DFT results

With Boltzmann equation in r2SCAN, we obtain for scheelite-type ZrGeO4 a r2SCAN BTE coherent share of κ_lat at 300 K of 2.93 %, a ratio of κL in the most conductive direction to that in the least conductive at 300 K (Boltzmann transport, r²SCAN) of 1.59, a lattice thermal conductivity along the least conductive direction at 300 K (r2SCAN) of 9.52 W/m·K, a r2SCAN Boltzmann-equation mean phonon linewidth relative to frequency at 300 K of 1.10 % and an average κL at 300 K (BTE, r2SCAN) of 13.27 W/m·K.

With MEAM (force field), we obtain for MoPt2-type VPt2 in Immm (+2% biaxial strain in the (001) plane) a lowest optical phonon frequency at Γ (imaginary shown as negative) of 123.5 1/cm.

With HSE, we obtain for C22H4F10N4O2 in P-1, #2 a calculated electronic band gap of 3.08 eV.

With r²SCAN, we obtain for Ni2 Pd1 Sn2 in P3m1, #156 (+1% equibiaxial strain in (0001)) a unit-cell edge length a of 4.270 angstrom, a unit-cell edge length c of 5.238 angstrom, a mass per unit volume of 9.259 g/cc, an average nearest-neighbor distance of 2.549 angstrom, a minimum distance from Sn to its nearest neighbors of 2.469 angstrom and a d_max from Sn to its first coordination shell of 2.885 angstrom.

With r2SCAN shifted to the HSE06 gap, we obtain for Li1 O9 Pu2 Rb3 in P-3m1, #164 a calculated energy difference ΔE (absorption onset minus band gap) of 0.04 eV, a photon energy at which the direct absorption coefficient reaches 10 μm⁻¹ of 3.09 eV, an α_direct at λ = 589 nm of 0.00 per μm and a η_max of an ideal 0.5 μm thick solar cell (direct transitions only) of 7.9 %.

Calculations on FeB-type MnB in Pnma, #62 with r²SCAN yield an elastic compliance S11 at 0 K of 3.21 1/TPa, an elastic compliance S22 at 0 K of 2.21 1/TPa, an elastic compliance S33 at 0 K of 2.17 1/TPa, an elastic compliance S12 at 0 K of -0.85 1/TPa, an elastic compliance S13 at 0 K of -0.61 1/TPa and an elastic compliance S23 at 0 K of -0.34 1/TPa.

With PET-MAD-S 1.6 (machine-learned potential), we obtain for Mo1 P2 V1 in Pmc2_1, #26 a lowest optical phonon frequency at Γ (imaginary shown as negative) of 170.7 1/cm.

With r2SCAN+rVV10, we obtain for R-3 MgPdF6(0001) on P3121 AlAsO4(0001) an interface separation energy of 1.32 J m⁻², a shortest film–substrate distance of 1.80 angstrom and a dipole-induced potential shift at the interface of -0.141 eV.